SrSn2 in R-3m by DFT (r2SCAN) → magnetic moment 0.00 μB/formula unit
spinel CdCr$_2$S$_4$ by r²SCAN+D4 → magnetic moment 6.00 μB/formula unit
BaCa$_2$CuSnSiO$_8$ in P3 by DFT (PBEsol) (remark: another spin order may be lower) → magnetic moment 1.00 μB/formula unit
CoFI in P21/m by HISS (remark: another spin order may be lower) → magnetic moment 3.0 μB/formula unit
Bi$_2$IrCoO$_6$ in P4mm by DFT (LDA) (remark: another spin order may be lower) → magnetic moment 2.30 μB/formula unit
Li2TiSiO5 in P4/nmm by r²SCAN+U → magnetic moment 0.00 μB/formula unit
Sr$_4$Sb$_2$O$_9$ in P2$_1$/c by DFT (r2SCAN) → magnetic moment 0.00 μB/formula unit
ScTa$_2$O$_6$ in P321 by DFT (r2SCAN) → magnetic moment 0.95 μB/formula unit
Y$_2$(SeO$_3$)$_2$(SeO$_4$) in C2/c by hybrid DFT (HSE06) → magnetic moment 0.00 μB/formula unit
La$_2$Pt$_3$CuSi$_4$ in P$\bar{4}$m2 by DFT (r2SCAN) → magnetic moment 0.00 μB/formula unit
Ca3MgFe2(CO3)6 in P-3 by DFT (r2SCAN) → magnetic moment 0.00 μB/formula unit
Li$_3$Mn$_2$O$_5$ in P$\bar{1}$ by r²SCAN+U → magnetic moment 0.00 μB/formula unit
Fe$_4$CoNiB$_4$ in C2/m by MGGAC (remark: another spin order may be lower) → magnetic moment 12.38 μB/formula unit
K$_3$Mn$_4$F$_{12}$ in Im$\bar{3}$m by r²SCAN+U → magnetic moment 19.0 μB/formula unit
ZrSi$_2$N$_4$ in Cc by DFT (r2SCAN) → magnetic moment 0.00 μB/formula unit
CrMnP$_2$S$_6$ in C2 by DFT (r2SCAN) (remark: another spin order may be lower) → magnetic moment 7.41 μB/formula unit
BaMnFeAs$_2$ in I$\bar{4}$m2 by hybrid DFT (HSE06) → magnetic moment 7.0 μB/formula unit
Th$_2$CF$_2$ in P$\bar{3}$m1 by r²SCAN+rVV10 → magnetic moment 0.00 μB/formula unit
chalcopyrite CuBS$_2$ by vdW-DF-cx → magnetic moment 0.00 μB/formula unit
HfV$_3$O$_8$ in Pmmm by PBE+U (remark: another spin order may be lower) → magnetic moment 3.0 μB/formula unit
YHf$_3$N$_4$ in Pm$\bar{3}$m by DFT (r2SCAN) → magnetic moment 0.00 μB/formula unit
AlB3O6 in Pnma by DFT (r2SCAN) → magnetic moment 0.00 μB/formula unit
CdNiO2 in R-3m by BLYP (remark: other calculations of this phase find no net moment) → magnetic moment 1.99 μB/formula unit
SrNiC2 in P41 by DFT (r2SCAN) → magnetic moment 0.00 μB/formula unit